DFT results

r2SCAN predicts that CeCo2Si2 (I4/mmm) has an elastic tensor component C11 of 219 GPa, an elastic tensor component C12 of 66.7 GPa, an elastic tensor component C13 of 101 GPa, an elastic tensor component C33 of 187 GPa, an elastic tensor component C44 of 98.4 GPa and an elastic tensor component C66 of 81.0 GPa.
r2SCAN predicts that Au6ZnGe2 (C2/m) has an elastic tensor component C11 of 112 GPa, an elastic tensor component C12 of 84.3 GPa, an elastic tensor component C13 of 80.9 GPa, an elastic tensor component C22 of 136 GPa, an elastic tensor component C23 of 79.3 GPa and an elastic tensor component C33 of 119 GPa.